Computed values

| Compound | Symmetry | Method | Result |
|---|---|---|---|
| Zn4B6O13 | I-43m | r2SCAN+rVV10 | unit cell volume 413.1 Å³; number of atoms in the cell 46; volume per atom 8.980 Å³ |
| BiAuCl4 | P4122 | r²SCAN | unit cell volume (24 atoms) 847.0 Å³ |